{"compound": "ScCrO4", "space_group": "I41/amd", "method": "TASK", "total magnetic moment per formula unit [μB]": 1.00}
{"compound": "CoAg3", "space_group": "R-3m", "method": "AM05", "remark": "another spin order may be lower", "total magnetic moment per formula unit [μB]": 1.7}
{"compound": "CuSn3As5", "space_group": "Cm", "method": "r²SCAN+rVV10", "total magnetic moment per formula unit [μB]": 0.00}
{"compound": "CuInGe2P4", "space_group": "Pc", "method": "r²SCAN+rVV10", "total magnetic moment per formula unit [μB]": 0.00}
{"compound": "BaNi2GeSi", "space_group": "Amm2", "method": "r²SCAN+rVV10", "total magnetic moment per formula unit [μB]": 0.00}
{"compound": "Ni7Li3", "space_group": "C2/m", "method": "PBEsol", "remark": "another spin order may be lower", "total magnetic moment per formula unit [μB]": 2.94}
{"compound": "BaMg2Au2", "space_group": "I4/mmm", "method": "PBE", "total magnetic moment per formula unit [μB]": 0.00}
{"compound": "Mn3TeO6", "space_group": "R-3", "method": "PBEsol", "remark": "not the ground state", "total magnetic moment per formula unit [μB]": 14.97}
{"compound": "CaMnRuSi2", "space_group": "P4/nmm", "method": "r2SCAN", "total magnetic moment per formula unit [μB]": 0.00}
{"compound": "ThAu2Hg", "space_group": "Cmcm", "method": "r2SCAN", "total magnetic moment per formula unit [μB]": 0.00}
{"compound": "VBr3", "space_group": "C2/m", "method": "r²SCAN+D3(BJ)", "total magnetic moment per formula unit [μB]": 2.0}
{"compound": "KHgP", "space_group": "P-6m2", "method": "r2SCAN", "total magnetic moment per formula unit [μB]": 0.00}